DFT results

* Co2FePdSe6 (R3): DFT-r2SCAN ρλ along the worst axis 26.4 ×10⁻¹⁶ Ω m², spin polarization of the current 69 %
* Zn2Rh3Np (P-3m1): DFT-r2SCAN volume-normalised absorption cross-section of a small spherical particle in water over 400–700 nm 12 μm²/μm³, volume-normalised absorption cross-section of a small spherical particle in water over 700–1350 nm 4.6 μm²/μm³
* KNd(SO4)2·H2O (P21/c), K interstitial: DFT-HSE06 (remark: further charges may be stable; 4f levels left out) transition level ε(1+/0) measured from the VBM 6.65 eV, transition level ε(1+/0) measured down from the CBM 0.88 eV
* IrFeZnO6 (P-31c): r²SCAN+U EFG Vzz (O) -7.60 ×10²¹ V/m², ηQ(O) 0.14, absolute value of the nuclear quadrupole coupling constant of oxygen 4.70 MHz, highest O NQR frequency 1.41 MHz
* Sr2SnO4 (P42/ncm), (110) surface, ending in Sr2SnO4 over O and, on the other side, ending in O over Sr: DFT-r2SCAN mean surface energy γ 1.08 J/m^2, energy of filled surface states above the top of the valence band 0.45 eV, surface LUMO depth below the bulk conduction band minimum 0.63 eV, average of the principal surface stresses (mean of both faces, tension positive) 1.1 N/m
* FeK2GeTe4 (I-42m): r²SCAN+rVV10 K 3p electron count per atom (filled states) 6.0, barycentre of the filled part of the K 3p band referenced to the valence band edge Ev -14.53 eV, Fe 3d electron count per atom (filled states) 6.4, barycentre of the filled part of the Fe 3d band referenced to the valence band edge Ev -3.33 eV, Ge 4s electron count per atom (filled states) 1.5, barycentre of the filled part of the Ge 4s band referenced to the valence band edge Ev -9.26 eV
* NiTi4Si4 (Pnma): DFT-r2SCAN average QTAIM charge of Ti 1.25 e, average QTAIM charge of Ni -0.77 e, average QTAIM charge of Si -1.06 e
* C5H11F4N2P (P-1): r²SCAN+rVV10 energy above the hull (EAH) 162 meV per atom, cohesive energy 4.21 eV per atom, D_calc 1.82 g/cm^3
* AgRuS2O8 (C2/m), (10-1)-oriented surface, top layer O, then 3 O, from the bulk band edges: DFT-r2SCAN surface IP 6.4 eV
* NiSc4C2 (Cmcm): DFT-r2SCAN formation energy per atom -0.5 eV per atom
* Bi2LaRb3S6 (C2/m): r²SCAN+rVV10 formation energy per atom -1.4 eV per atom
* Ni4PdCo (P3m1): WC electronic DOS in a window of about ±0.2 eV centered on the Fermi energy 1.416 states/eV per atom, spin polarization near EF -74.28 %, largest atomic spin magnetic moment 1.773 μ_B